Simulation summary

According to r2SCAN+rVV10, amorphous Al93Hf7 oxide (remark: a learned potential made the glass) has a ρ of 3.782 g cm⁻³, a Young's modulus of elasticity of 158.242 GPa, an average coordination number of the cations of 4.689, an average bond length of 1.839 Å and an energy of formation from the elements of -3.251 eV atom⁻¹.
According to HSE06, LaCu<sub>2</sub>Al (R-3m) has a Debye temperature from elastic constants of 272.2 K.
According to r2SCAN, Sc<sub>2</sub>ZrRu (Immm) has a mean interband ε″ (800–2500 nm) of 26.
According to PET-MAD-S 1.6 (machine-learned potential), Al<sub>3</sub>As<sub>2</sub>Sb (P3m1) (-1% biaxial strain in the (0001) plane) has a volume per atom of 24.7 Å3/atom.